Calculated properties

Formula & Symmetry & Method & Remark & Result \\
\hline
W$_{2}$AlSi$_{3}$ & P4mm, no. 99 & r²SCAN & - & unit cell volume 82.92 Å³; number of formula units Z 1; volume per atom 13.82 Å³ \\
HfPtGe & P$\bar{6}$2m, no. 189 & PET-MAD-S 1.6 (machine-learned potential) & - & unit cell volume (9 atoms) 152.7 Å³ \\
SrMoO$_{4}$ (strontium molybdate) & P$\bar{4}$, no. 81 & r²SCAN & - & unit cell volume 270.4 Å³; number of formula units Z 3 \\
NH$_{4}$Ga$_{3}$F$_{9}$ & P6$_{3}$mc, no. 186 & r²SCAN & - & unit cell volume 358.7 Å³; number of atoms in the cell 34 \\
Na$_{2}$MnO$_{3}$ & C2/m, no. 12 & r²SCAN & not the ground state & unit cell volume 245.7 Å³; number of atoms in the cell 24; volume per atom 10.24 Å³ \\
ordered Mg$_{0.2}$Cd$_{0.8}$O & P3m1, no. 156 & r2SCAN+rVV10 & - & unit cell volume (20 atoms) 305.0 Å³; volume per atom 15.25 Å³ \\
SrEuAsBr & R3m, no. 160 & r2SCAN+rVV10 & - & unit cell volume (hexagonal axes, 12 atoms) 373.8 Å³; volume per atom 31.15 Å³ \\
CaSiPAs & I212121 & PBEsol & - & unit cell volume 354.5 Å³; number of atoms in the cell 16 \\
C2H3P & Cmc21 & r2SCAN+D3(BJ) & doubtful: two programs disagree under rVV10 & unit cell volume 317.2 Å³; number of atoms in the cell 24 \\
C$_{19}$H$_{20}$Ru & P$\bar{1}$, no. 2 & r2SCAN+rVV10 & - & unit cell volume 674.4 Å³; number of atoms in the cell 80 \\
RhPtZn & Pm, no. 6 & r²SCAN & - & unit cell volume (6 atoms) 84.36 Å³ \\
In$_{7}$PAs$_{4}$Sb$_{2}$ & R3m, no. 160 & BEEF-vdW & - & unit cell volume (hexagonal axes) 1332 Å³; number of atoms in the cell 42 \\
CsRbIrGe & P3m1 & r²SCAN & - & unit cell volume 147.0 Å³; number of formula units Z 1 \\
RuPSe & P2$_{1}$/c, no. 14 & PET-OMat-S (machine-learned potential) & - & unit cell volume (Z = 4) 199.5 Å³; volume per atom 16.62 Å³ \\
HgAs2O6 & P-31m & r2SCAN+rVV10 & - & unit cell volume 102.2 Å³; number of formula units Z 1 \\
Ni$_{47}$Ge$_{16}$As & I4/mmm, no. 139 & r²SCAN & - & unit cell volume 1423 Å³; number of formula units Z 2; volume per atom 11.12 Å³ \\
ZrNbV$_{4}$ & F$\bar{4}$3m, no. 216 & r2SCAN+SOC & - & unit cell volume (Z = 4) 377.4 Å³ \\
CaSnO$_{3}$ (calcium stannate) & C2/m, no. 12 & rVV10 & - & unit cell volume (Z = 4) 284.0 Å³ \\
NbTiWCo & P4mm, no. 99 & r²SCAN & - & unit cell volume (Z = 1) 60.22 Å³ \\
GaAl$_{2}$P$_{2}$Sb & I$\bar{4}$m2, no. 119 & r²SCAN & - & unit cell volume 277.9 Å³; number of atoms in the cell 12 \\
B2 LaMg & - & r2SCAN+rVV10 & - & unit cell volume (Z = 1) 62.18 Å³; volume per atom 31.09 Å³ \\
W$_{2}$NbC$_{3}$ & Immm, no. 71 & PET-OMAD-S (machine-learned potential) & - & unit cell volume (Z = 2) 126.2 Å³ \\
YGaN$_{2}$ & P3m1, no. 156 & PET-OMAD-S (machine-learned potential) & - & unit cell volume (Z = 1) 58.53 Å³ \\
Ti$_{5}$Ni$_{3}$ & P4/mmm, no. 123 & r²SCAN & - & unit cell volume 113.9 Å³; number of atoms in the cell 8 \\